AgBi5Te8 (F-43m) was studied in r²SCAN+rVV10, where its cell volume equals 2102 Å³ and its number of atoms in the cell equals 56.